Calculated properties

formula  symmetry  theory  average partial charge on europium by Bader partitioning [e]  average partial charge on gold by Bader partitioning [e]
Eu7Au3  No. 186  r²SCAN  0.83  -1.93